Computed values

At the r2SCAN level, RaHg<sub>4</sub>F<sub>12</sub> (Im-3m) shows a unscreened plasma energy of free electrons of 2.67 eV, a lowest plasmon of 1.91 eV, a width of clear window above plasmon of 2.78 eV and a mean interband ε2 from 800 to 2500 nm of 1.3. According to r2SCAN, Ta2Rh3Pt3 (Pmmm) has a unscreened plasma energy of free electrons of 3.63 eV, a least unscreened plasma energy over polarisations of 3.41 eV, a lowest plasmon of 13.43 eV, a sunlight absorbed by an opaque piece of 42 %, a daylight through a 10 nm film of 10 % and a width of hyperbolic range of 0.00 eV. According to r2SCAN, Y<sub>4</sub>Sn<sub>2</sub>N (I4/mmm) has a unscreened plasma energy of free electrons of 2.31 eV, a least unscreened plasma energy over polarisations of 2.13 eV, a lowest plasmon of 8.63 eV, a sunlight absorbed by an opaque piece of 57 %, a daylight through a 10 nm film of 32 % and a width of hyperbolic range of 0.00 eV. At the r2SCAN level, NiAs-type PtBi (P63/mmc) shows a unscreened plasma energy of free electrons of 7.20 eV, a least unscreened plasma energy over polarisations of 6.52 eV, a lowest plasmon of 13.20 eV, a plasmonic quality −ε1/ε2 at 633 nm of 0.72, a sunlight absorbed by an opaque piece of 29 % and a daylight through a 10 nm film of 23 %. At the r2SCAN level, ScTiCoNi (F-43m) shows a unscreened plasma energy of free electrons of 3.99 eV, a lowest plasmon of 14.51 eV, a sunlight absorbed by an opaque piece of 47 %, a daylight through a 10 nm film of 29 % and a mean interband ε2 from 800 to 2500 nm of 24. According to r2SCAN, LaPdZn2Si (Imm2) has a unscreened plasma energy of free electrons of 4.78 eV, a least unscreened plasma energy over polarisations of 4.42 eV, a lowest plasmon of 13.58 eV, a plasmonic quality −ε1/ε2 at 633 nm of 0.31, a sunlight absorbed by an opaque piece of 42 % and a daylight through a 10 nm film of 32 %. According to r2SCAN, Y<sub>4</sub>ScIn<sub>5</sub> (P4/mmm) has a unscreened plasma energy of free electrons of 3.31 eV, a least unscreened plasma energy over polarisations of 2.63 eV, a lowest plasmon of 12.52 eV, a plasmonic quality −ε1/ε2 at 633 nm of 0.13, a sunlight absorbed by an opaque piece of 40 % and a daylight through a 10 nm film of 20 %. At the r2SCAN level, CoNi<sub>3</sub> (I4/mmm) shows a unscreened plasma energy of free electrons of 6.83 eV, a least unscreened plasma energy over polarisations of 6.41 eV, a lowest plasmon of 11.54 eV, a plasmonic quality −ε1/ε2 at 633 nm of 0.46, a sunlight absorbed by an opaque piece of 28 % and a daylight through a 10 nm film of 17 %. According to r2SCAN, Ca<sub>2</sub>Rh<sub>3</sub>GaGe<sub>4</sub> (P-4m2) has a unscreened plasma energy of free electrons of 4.60 eV, a least unscreened plasma energy over polarisations of 2.78 eV, a lowest plasmon of 15.21 eV, a plasmonic quality −ε1/ε2 at 633 nm of 0.52, a sunlight absorbed by an opaque piece of 37 % and a daylight through a 10 nm film of 37 %. According to r2SCAN, LaCoGaN (P4/nmm) has a unscreened plasma energy of free electrons of 2.91 eV, a least unscreened plasma energy over polarisations of 1.94 eV, a lowest plasmon of 13.10 eV, a plasmonic quality −ε1/ε2 at 633 nm of 0.04, a sunlight absorbed by an opaque piece of 50 % and a daylight through a 10 nm film of 37 %. At the r2SCAN level, Zr<sub>2</sub>Rh<sub>3</sub>Cu (P-3m1) shows a unscreened plasma energy of free electrons of 3.48 eV, a lowest plasmon of 13.39 eV, a sunlight absorbed by an opaque piece of 45 %, a daylight through a 10 nm film of 22 %, a width of hyperbolic range of 0.00 eV and a mean interband ε2 from 800 to 2500 nm of 35. At the r2SCAN level, Ta<sub>5</sub>B<sub>6</sub> (Cmmm) shows a unscreened plasma energy of free electrons of 5.28 eV, a least unscreened plasma energy over polarisations of 5.06 eV, a lowest plasmon of 23.72 eV, a plasmonic quality −ε1/ε2 at 633 nm of 0.09, a sunlight absorbed by an opaque piece of 40 % and a daylight through a 10 nm film of 24 %. According to r2SCAN, Ir<sub>2</sub>SnSb (Pmc2<sub>1</sub>) has a unscreened plasma energy of free electrons of 3.70 eV, a least unscreened plasma energy over polarisations of 2.96 eV, a lowest plasmon of 19.45 eV, a sunlight absorbed by an opaque piece of 47 %, a daylight through a 10 nm film of 26 % and a width of hyperbolic range of 0.00 eV. According to r2SCAN, La<sub>5</sub>Au<sub>3</sub> (P6<sub>3</sub>/mcm) has a unscreened plasma energy of free electrons of 2.33 eV, a least unscreened plasma energy over polarisations of 1.97 eV, a lowest plasmon of 10.91 eV, a plasmonic quality −ε1/ε2 at 633 nm of 0.84, a sunlight absorbed by an opaque piece of 33 % and a daylight through a 10 nm film of 32 %. At the r2SCAN level, Nb<sub>2</sub>Cr<sub>3</sub>Mn (R-3m) shows a unscreened plasma energy of free electrons of 3.59 eV, a lowest plasmon of 10.21 eV, a sunlight absorbed by an opaque piece of 39 %, a daylight through a 10 nm film of 12 % and a mean interband ε2 from 800 to 2500 nm of 44. According to r2SCAN, YPt4Zn2Al (R-3m) has a unscreened plasma energy of free electrons of 5.43 eV, a least unscreened plasma energy over polarisations of 4.75 eV, a lowest plasmon of 13.29 eV, a plasmonic quality −ε1/ε2 at 633 nm of 0.59, a sunlight absorbed by an opaque piece of 32 % and a daylight through a 10 nm film of 27 %. At the r2SCAN level, FrTl<sub>2</sub>In (P2<sub>1</sub>/m) shows a unscreened plasma energy of free electrons of 3.82 eV, a least unscreened plasma energy over polarisations of 1.04 eV, a lowest plasmon of 7.90 eV, a plasmonic quality −ε1/ε2 at 633 nm of 0.09 and a sunlight absorbed by an opaque piece of 40 %. According to r2SCAN, MgAu5Zn6 (Immm) has a unscreened plasma energy of free electrons of 7.13 eV, a least unscreened plasma energy over polarisations of 6.99 eV, a lowest plasmon of 11.22 eV, a plasmonic quality −ε1/ε2 at 633 nm of 1.1, a sunlight absorbed by an opaque piece of 20 % and a daylight through a 10 nm film of 23 %. At the r2SCAN level, TaCoSi (Pnma) shows a unscreened plasma energy of free electrons of 1.52 eV, a least unscreened plasma energy over polarisations of 1.19 eV, a lowest plasmon of 22.18 eV, a sunlight absorbed by an opaque piece of 45 %, a daylight through a 10 nm film of 20 % and a width of hyperbolic range of 0.00 eV. According to r2SCAN, Ti<sub>4</sub>Sn<sub>2</sub>CO (P-3m1) has a unscreened plasma energy of free electrons of 4.63 eV, a least unscreened plasma energy over polarisations of 3.02 eV, a lowest plasmon of 15.71 eV, a plasmonic quality −ε1/ε2 at 633 nm of 0.03, a sunlight absorbed by an opaque piece of 42 % and a daylight through a 10 nm film of 26 %. According to r2SCAN, Rh<sub>5</sub>PtGa<sub>6</sub> (Immm) has a unscreened plasma energy of free electrons of 5.87 eV, a least unscreened plasma energy over polarisations of 4.74 eV, a lowest plasmon of 18.64 eV, a sunlight absorbed by an opaque piece of 43 %, a daylight through a 10 nm film of 32 % and a width of hyperbolic range of 0.00 eV. At the r2SCAN level, V<sub>2</sub>RhIr (Amm2) shows a unscreened plasma energy of free electrons of 3.41 eV, a least unscreened plasma energy over polarisations of 2.87 eV, a lowest plasmon of 11.01 eV, a sunlight absorbed by an opaque piece of 38 %, a daylight through a 10 nm film of 9 % and a width of hyperbolic range of 0.00 eV. According to r2SCAN, O3-lithium titanium disulfide has a unscreened plasma energy of free electrons of 1.78 eV, a least unscreened plasma energy over polarisations of 0.09 eV, a lowest plasmon of 1.42 eV, a width of clear window above plasmon of 0.77 eV, a sunlight absorbed by an opaque piece of 70 % and a daylight through a 10 nm film of 77 %. At the r2SCAN level, L21 LaCu<sub>2</sub>In shows a unscreened plasma energy of free electrons of 4.10 eV, a lowest plasmon of 12.43 eV, a plasmonic quality −ε1/ε2 at 633 nm of 0.59, a sunlight absorbed by an opaque piece of 40 %, a daylight through a 10 nm film of 31 % and a mean interband ε2 from 800 to 2500 nm of 33. According to r2SCAN, Ba2AlSn3 (Cm) has a unscreened plasma energy of free electrons of 2.68 eV, a least unscreened plasma energy over polarisations of 2.38 eV, a lowest plasmon of 10.54 eV, a sunlight absorbed by an opaque piece of 57 %, a daylight through a 10 nm film of 26 % and a width of hyperbolic range of 0.00 eV. According to r2SCAN, BaAg<sub>2</sub>In<sub>3</sub> (Cmcm) has a unscreened plasma energy of free electrons of 2.72 eV, a least unscreened plasma energy over polarisations of 1.89 eV, a lowest plasmon of 9.95 eV, a plasmonic quality −ε1/ε2 at 633 nm of 0.17, a sunlight absorbed by an opaque piece of 37 % and a daylight through a 10 nm film of 18 %. At the r2SCAN level, Tb<sub>2</sub>Pd<sub>2</sub>In (P4/mbm) shows a unscreened plasma energy of free electrons of 3.85 eV, a least unscreened plasma energy over polarisations of 3.55 eV, a lowest plasmon of 12.71 eV, a plasmonic quality −ε1/ε2 at 633 nm of 0.12, a sunlight absorbed by an opaque piece of 41 % and a daylight through a 10 nm film of 32 %. According to r2SCAN, Ru<sub>2</sub>Zn<sub>2</sub>Ge (P4/mbm) has a unscreened plasma energy of free electrons of 2.81 eV, a least unscreened plasma energy over polarisations of 2.01 eV, a lowest plasmon of 15.11 eV, a sunlight absorbed by an opaque piece of 48 %, a daylight through a 10 nm film of 28 % and a width of hyperbolic range of 0.37 eV. According to r2SCAN, Sr<sub>4</sub>Au<sub>2</sub>N (I4/mmm) has a unscreened plasma energy of free electrons of 2.70 eV, a least unscreened plasma energy over polarisations of 2.37 eV, a lowest plasmon of 3.32 eV, a width of clear window above plasmon of 0.00 eV, a plasmonic quality −ε1/ε2 at 633 nm of 0.02 and a sunlight absorbed by an opaque piece of 55 %. At the r2SCAN level, Y5SeS5 (C2/m) shows a unscreened plasma energy of free electrons of 4.31 eV, a least unscreened plasma energy over polarisations of 3.36 eV, a lowest plasmon of 2.08 eV, a width of clear window above plasmon of 1.52 eV, a plasmonic quality −ε1/ε2 at 633 nm of 1.0 and a sunlight absorbed by an opaque piece of 48 %. According to r2SCAN, SrMg<sub>3</sub>Zn<sub>2</sub> (P6/mmm) has a unscreened plasma energy of free electrons of 4.66 eV, a least unscreened plasma energy over polarisations of 4.32 eV, a lowest plasmon of 10.78 eV, a plasmonic quality −ε1/ε2 at 633 nm of 1.6, a sunlight absorbed by an opaque piece of 23 % and a daylight through a 10 nm film of 33 %. At the r2SCAN level, VW (Pm-3m) shows a unscreened plasma energy of free electrons of 7.79 eV, a lowest plasmon of 12.11 eV, a sunlight absorbed by an opaque piece of 35 %, a daylight through a 10 nm film of 18 % and a mean interband ε2 from 800 to 2500 nm of 24.